Simulation summary

| Compound | Symmetry | Case | Functional | Remark | Result |
|---|---|---|---|---|---|
| magnesium oxide (MgO) | Fm$\bar{3}$m | Co interstitial (Co$_{\mathrm{i}}$) | HSE06 | - | zero phonon line (electron capture at charge +2) 3.86 eV; relaxation energy (electron capture at charge +2) 1.65 eV; mean phonon energy (electron capture at charge +2) 73 meV; classical barrier to nonradiative capture (electron capture at charge +2) 0.74 eV; emission peak if radiative (electron capture at charge +2) 2.21 eV; emission width at 300 K (electron capture at charge +2) 0.87 eV |
| SnGeS3 | P21/c | interstitial Ge | r2SCAN+rVV10 with HSE06 band edges | further charges may be stable | zero phonon line (electron capture at charge +1) 1.21 eV; relaxation energy (electron capture at charge +1) 0.71 eV; emission peak if radiative (electron capture at charge +1) 0.50 eV; emission width at 300 K (electron capture at charge +1) 0.46 eV |
| ordered Mg$_{0.5}$Cd$_{0.25}$Zn$_{0.25}$O | I$\bar{4}$2m | Li replacing Mg (LiMg) | r2SCAN with HSE06 band edges | further charges may be stable | zero phonon line (electron capture at charge 0) 1.93 eV; relaxation energy (electron capture at charge 0) 0.84 eV; mean phonon energy (electron capture at charge 0) 49 meV; lower bound on the Huang Rhys factor (electron capture at charge 0) 17.2; classical barrier to nonradiative capture (electron capture at charge 0) 0.35 eV; emission peak if radiative (electron capture at charge 0) 1.09 eV |
| TlRe3Se4Cl2 | P-1 | Re vacancy, site 2i at 0.28 0.42 0.02 | r2SCAN+rVV10 with HSE06 band edges | - | zero phonon line (hole capture at charge -2) 1.59 eV; relaxation energy (hole capture at charge -2) 0.29 eV; mean phonon energy (hole capture at charge -2) 17 meV; lower bound on the Huang Rhys factor (hole capture at charge -2) 16.5; classical barrier to nonradiative capture (hole capture at charge -2) 1.48 eV; emission peak if radiative (hole capture at charge -2) 1.30 eV |
| yttrium tungsten nitride (YWN$_{3}$) | P2$_{1}$/m | O replacing N (ON), Wyckoff position 2e at (0.07, 0.25, 0.65) | r2SCAN with HSE06 band edges | further charges may be stable | zero phonon line (hole capture at charge 0) 2.17 eV; relaxation energy (hole capture at charge 0) 0.44 eV; mean phonon energy (hole capture at charge 0) 82 meV; lower bound on the Huang Rhys factor (hole capture at charge 0) 5.3; classical barrier to nonradiative capture (hole capture at charge 0) 1.71 eV; emission peak if radiative (hole capture at charge 0) 1.73 eV |
| Ba2 F6 O1 Ti1 | Cc | S replacing F (SF), Wyckoff site 4a, x = 0.06, y = 0.41, z = 0.18 | r2SCAN with HSE06 band edges | further charges may be stable | zero phonon line (hole capture at charge -1) 3.25 eV; relaxation energy (hole capture at charge -1) 1.26 eV; mean phonon energy (hole capture at charge -1) 54 meV; lower bound on the Huang Rhys factor (hole capture at charge -1) 23.3; classical barrier to nonradiative capture (hole capture at charge -1) 0.79 eV; emission peak if radiative (hole capture at charge -1) 1.99 eV |
| silver tantalum sulfide (AgTaS$_{3}$) | Cmcm | vanadium replacing Ta | r2SCAN with HSE06 band edges | - | zero phonon line (hole capture at charge -1) 0.22 eV; relaxation energy (hole capture at charge -1) 0.12 eV |
| lanthanum zirconium oxide (La$_{2}$Zr$_{2}$O$_{7}$) | C2/m | O interstitial (O$_{\mathrm{i}}$) | r2SCAN with HSE06 band edges | further charges may be stable | zero phonon line (electron capture at charge 0) 2.95 eV |
| O1-NiO$_{2}$ | - | N replacing O (NO) | r2SCAN+rVV10 with HSE06 band edges | - | zero phonon line (hole capture at charge -1) 1.66 eV; relaxation energy (hole capture at charge -1) 0.16 eV; mean phonon energy (hole capture at charge -1) 62 meV; lower bound on the Huang Rhys factor (hole capture at charge -1) 2.6; classical barrier to nonradiative capture (hole capture at charge -1) 3.40 eV; emission peak if radiative (hole capture at charge -1) 1.49 eV |
| ordered GaAs$_{0.875}$P$_{0.125}$ | F$\bar{4}$3m | As antisite on the Ga site (AsGa), Wyckoff position 16e at (0.13, 0.13, 0.13) | r2SCAN with HSE06 band edges | further charges may be stable | zero phonon line (electron capture at charge +1) 0.75 eV; relaxation energy (electron capture at charge +1) 0.17 eV; mean phonon energy (electron capture at charge +1) 23 meV; lower bound on the Huang Rhys factor (electron capture at charge +1) 7.2; classical barrier to nonradiative capture (electron capture at charge +1) 0.52 eV; emission peak if radiative (electron capture at charge +1) 0.59 eV |
| defect chalcopyrite ZnGa$_{2}$S$_{4}$ | - | Mg replacing Ga (MgGa), on the 2b lattice site at 0, 0, 0.5 | r2SCAN with HSE06 band edges | further charges may be stable | zero phonon line (electron capture at charge 0) 2.84 eV; relaxation energy (electron capture at charge 0) 0.60 eV; mean phonon energy (electron capture at charge 0) 26 meV; lower bound on the Huang Rhys factor (electron capture at charge 0) 22.9; classical barrier to nonradiative capture (electron capture at charge 0) 2.12 eV; emission peak if radiative (electron capture at charge 0) 2.25 eV |
| Rb3Ac2BiS6 | C2/m | S vacancy, site 8j at 0.23 0.34 0.71 | r2SCAN+rVV10 with HSE06 band edges | - | zero phonon line (electron capture at charge +2) 1.93 eV; relaxation energy (electron capture at charge +2) 0.64 eV; mean phonon energy (electron capture at charge +2) 21 meV; lower bound on the Huang Rhys factor (electron capture at charge +2) 30.8; classical barrier to nonradiative capture (electron capture at charge +2) 0.65 eV; emission peak if radiative (electron capture at charge +2) 1.29 eV |
| zincblende SiC | - | Mn replacing Si (MnSi) | HSE06 | - | zero phonon line (hole capture at charge 0) 1.16 eV; relaxation energy (hole capture at charge 0) 0.33 eV; mean phonon energy (hole capture at charge 0) 80 meV; lower bound on the Huang Rhys factor (hole capture at charge 0) 4.1; classical barrier to nonradiative capture (hole capture at charge 0) 0.53 eV; emission peak if radiative (hole capture at charge 0) 0.83 eV |
| chalcopyrite AgGaTe$_{2}$ | - | Ga antisite on the Te site (GaTe) | r2SCAN+rVV10 with HSE06 band edges | further charges may be stable | zero phonon line (electron capture at charge 0) 0.75 eV; mean phonon energy (electron capture at charge 0) 15 meV |
| FeSbSe | P21/c | Cl on Se's site | r2SCAN with HSE06 band edges | - | zero phonon line (hole capture at charge 0) 0.59 eV; relaxation energy (hole capture at charge 0) 0.15 eV; mean phonon energy (hole capture at charge 0) 29 meV; lower bound on the Huang Rhys factor (hole capture at charge 0) 5.2; classical barrier to nonradiative capture (hole capture at charge 0) 0.31 eV; emission peak if radiative (hole capture at charge 0) 0.43 eV |
| Na2BeB2O5 | C2/c | Si on B's site | r2SCAN with HSE06 band edges | - | zero phonon line (hole capture at charge -1) 4.33 eV; relaxation energy (hole capture at charge -1) 1.85 eV; mean phonon energy (hole capture at charge -1) 90 meV; lower bound on the Huang Rhys factor (hole capture at charge -1) 20.5; classical barrier to nonradiative capture (hole capture at charge -1) 0.82 eV; emission peak if radiative (hole capture at charge -1) 2.47 eV |
| Ge1 Hg2 O4 | Fddd | N replacing O (NO) | r2SCAN+rVV10 with HSE06 band edges | - | zero phonon line (hole capture at charge -1) 1.72 eV; relaxation energy (hole capture at charge -1) 0.52 eV; mean phonon energy (hole capture at charge -1) 47 meV; lower bound on the Huang Rhys factor (hole capture at charge -1) 11.1; classical barrier to nonradiative capture (hole capture at charge -1) 0.69 eV; emission peak if radiative (hole capture at charge -1) 1.20 eV |
| SiB3 | Imma | P on Si's site, site 8i at 0.23 0.25 0.56 | r2SCAN with HSE06 band edges | further charges may be stable | zero phonon line (hole capture at charge 0) 1.59 eV; relaxation energy (hole capture at charge 0) 0.42 eV; mean phonon energy (hole capture at charge 0) 47 meV; lower bound on the Huang Rhys factor (hole capture at charge 0) 8.9; classical barrier to nonradiative capture (hole capture at charge 0) 0.83 eV; emission peak if radiative (hole capture at charge 0) 1.18 eV |
| Ca3Ge2P4 | P21/c | O on P's site, site 4e at 0.0 0.56 0.75 | r2SCAN with HSE06 band edges | - | zero phonon line (electron capture at charge 0) 0.96 eV; relaxation energy (electron capture at charge 0) 0.49 eV; mean phonon energy (electron capture at charge 0) 30 meV; lower bound on the Huang Rhys factor (electron capture at charge 0) 16.3; classical barrier to nonradiative capture (electron capture at charge 0) 0.11 eV; emission peak if radiative (electron capture at charge 0) 0.47 eV |
| chalcopyrite MgGeSb$_{2}$ | - | Mg vacancy (VMg) | r2SCAN+rVV10 with HSE06 band edges | further charges may be stable | zero phonon line (electron capture at charge 0) 0.75 eV; relaxation energy (electron capture at charge 0) 0.76 eV |
| potassium scandium fluoride (KSc$_{2}$F$_{7}$) | Cmmm | F vacancy (VF), on the 8q position at 0.19, 0.14, 0.5 | r2SCAN with HSE06 band edges | further charges may be stable | zero phonon line (hole capture at charge 0) 7.23 eV; relaxation energy (hole capture at charge 0) 2.05 eV; mean phonon energy (hole capture at charge 0) 46 meV; lower bound on the Huang Rhys factor (hole capture at charge 0) 44.4; emission peak if radiative (hole capture at charge 0) 5.18 eV |
| magnesite (MgCO$_{3}$) | - | S replacing O (SO) | r2SCAN with HSE06 band edges | further charges may be stable | zero phonon line (electron capture at charge +1) 5.42 eV; relaxation energy (electron capture at charge +1) 1.08 eV; mean phonon energy (electron capture at charge +1) 101 meV; lower bound on the Huang Rhys factor (electron capture at charge +1) 10.7; emission peak if radiative (electron capture at charge +1) 4.34 eV |
| cotunnite-type CaH$_{2}$ | - | In replacing Ca (InCa) | r2SCAN with HSE06 band edges | further charges may be stable | zero phonon line (hole capture at charge -1) 2.33 eV; relaxation energy (hole capture at charge -1) 0.79 eV; mean phonon energy (hole capture at charge -1) 104 meV; lower bound on the Huang Rhys factor (hole capture at charge -1) 7.6; classical barrier to nonradiative capture (hole capture at charge -1) 0.75 eV; emission peak if radiative (hole capture at charge -1) 1.54 eV |
| P1 S1 Sc1 Se3 | P$\bar{1}$ | Br replacing Se (BrSe), 2i position, fractional coordinates 0.41, 0.26, 0.37 | r2SCAN+rVV10 with HSE06 band edges | - | zero phonon line (hole capture at charge 0) 1.21 eV; relaxation energy (hole capture at charge 0) 0.55 eV; mean phonon energy (hole capture at charge 0) 19 meV; lower bound on the Huang Rhys factor (hole capture at charge 0) 29.4; classical barrier to nonradiative capture (hole capture at charge 0) 0.20 eV; emission peak if radiative (hole capture at charge 0) 0.66 eV |